MgHgCd2Se4 in I-42m, Li on Cd's site; r²SCAN+rVV10 with HSE06 band edges; unpaired electrons (charge +1) 0.00; unpaired electrons (charge 0) 1; unpaired electrons (charge -1) 0.00
anti-CdCl2-type Cs₂O in R3̄m, #166, interstitial Cu; r²SCAN+rVV10 with HSE06 band edges; unpaired electrons (charge +3) 2; unpaired electrons (charge +2) 1; unpaired electrons (charge +1) 0.00
MgZn2S3 in Imm2, Zn on S's site, site 4d at 0 0.17 0.26; r²SCAN with HSE06 band edges (remark: further charges may be stable); unpaired electrons (charge +2) 0.00; unpaired electrons (charge +1) 1; unpaired electrons (charge 0) 0.00; unpaired electrons (charge -1) 1
CdSO4·H2O in P21/c, Ag on Cd's site; r²SCAN with HSE06 band edges; unpaired electrons (charge 0) 1; unpaired electrons (charge -1) 0.00
AlTaO₄ in C2/m, #12, missing Al atom; r²SCAN with HSE06 band edges (remark: further charges may be stable); unpaired electrons (charge +1) 2; unpaired electrons (charge -1) 0.00; unpaired electrons (charge -2) 1; unpaired electrons (charge -3) 0.00
ordered Sr₀.₇₅Ca₀.₂₅O in Cmmm, #65, Sr-site Li, site 2a at 0 0 0; r²SCAN with HSE06 band edges (remark: further charges may be stable); unpaired electrons (charge 0) 1; unpaired electrons (charge -1) 0.00
K2Si2O5 in Cc, Al on Si's site, site 4a at 0.1 0.27 0.22; r²SCAN with HSE06 band edges; unpaired electrons (charge 0) 1; unpaired electrons (charge -1) 0.00
Ag₃NbSe₂S₂ in Cmm2, #35, Nb on the Ag site, site 2a at 0 0 0; r²SCAN+rVV10 with HSE06 band edges (remark: further charges may be stable); unpaired electrons (charge +1) 1; unpaired electrons (charge 0) 0.00; unpaired electrons (charge -1) 1
ordered Hf₀.₈₇₅Zr₀.₁₂₅O₂ in P1, #1, Zr self-interstitial; r²SCAN with HSE06 band edges (remark: further charges may be stable); unpaired electrons (charge +4) 0.00; unpaired electrons (charge +3) 1; unpaired electrons (charge +1) 1; unpaired electrons (charge 0) 0.00
TlTaS₃ in Pnma, #62, S-site P, site 4c at 0.31 0.25 0.5; r²SCAN with HSE06 band edges; unpaired electrons (charge +3) 0.00; unpaired electrons (charge +2) 1; unpaired electrons (charge +1) 0.00; unpaired electrons (charge -1) 0.00
LaV₃O₉ in P2₁/m, #11, La on the vanadium site, site 2e at 0.74 0.25 0.35; r²SCAN with HSE06 band edges; unpaired electrons (charge 0) 0.00; unpaired electrons (charge -1) 1; unpaired electrons (charge -2) 0.00
Sc₃GaO₆ in R3̄, #148, Sc self-interstitial; r²SCAN with HSE06 band edges (remark: further charges may be stable); unpaired electrons (charge +3) 0.00; unpaired electrons (charge +1) 0.00; unpaired electrons (charge 0) 1
rutile MgF₂, Mg-site Sc; r²SCAN with HSE06 band edges; unpaired electrons (charge +1) 0.00; unpaired electrons (charge 0) 1
Tl₂HfSe₃ in P2₁/m, #11, Hf-site Nb; r²SCAN+rVV10 with HSE06 band edges; unpaired electrons (charge +1) 0.00; unpaired electrons (charge 0) 1; unpaired electrons (charge -1) 2; unpaired electrons (charge -2) 3
Sr₂Hf₃O₈ in C2/m, #12, missing Sr atom; r²SCAN with HSE06 band edges; unpaired electrons (charge +3) 1; unpaired electrons (charge +2) 0.00; unpaired electrons (charge -1) 1; unpaired electrons (charge -2) 0.00
Ca2NF in Fd-3m, interstitial N; r²SCAN with HSE06 band edges; unpaired electrons (charge 0) 1; unpaired electrons (charge -1) 0.00; unpaired electrons (charge -2) 1; unpaired electrons (charge -3) 0.00
cinnabar-type HgSe, Hg-site Co; r²SCAN+rVV10 with HSE06 band edges (remark: further charges may be stable); unpaired electrons (charge 0) 3; unpaired electrons (charge -1) 2
RbTi2Br9 in P2/c, Ta on Ti's site; r²SCAN+rVV10 with HSE06 band edges; unpaired electrons (charge +1) 0.00; unpaired electrons (charge 0) 1
tetragonal PbTiO₃, O-site N, site 2c at 0.5 0 0.35; r²SCAN with HSE06 band edges; unpaired electrons (charge +3) 0.00; unpaired electrons (charge +2) 1; unpaired electrons (charge +1) 0.00; unpaired electrons (charge -1) 0.00
Ta2Ni3S8 in Pbam, Ti on Ta's site; r²SCAN with HSE06 band edges; unpaired electrons (charge 0) 1; unpaired electrons (charge -1) 0.00
Mg2CdSeS2 in Cmc21, N on Se's site; r²SCAN+rVV10 with HSE06 band edges; unpaired electrons (charge 0) 1; unpaired electrons (charge -1) 0.00
RhTe₆I₃ in R3̄c, #167, missing Te atom; r²SCAN+rVV10 with HSE06 band edges (remark: further charges may be stable); unpaired electrons (charge +2) 0.00; unpaired electrons (charge +1) 1; unpaired electrons (charge 0) 0.00; unpaired electrons (charge -2) 0.00
MgSeO₄ in Pnma, #62, Mg-site Li; r²SCAN with HSE06 band edges; unpaired electrons (charge +1) 0.00; unpaired electrons (charge 0) 1; unpaired electrons (charge -1) 0.00
K₈At₅Br₃ in R3̄m, #166, Br-site Se; r²SCAN+rVV10 with HSE06 band edges (remark: further charges may be stable); unpaired electrons (charge 0) 1; unpaired electrons (charge -1) 0.00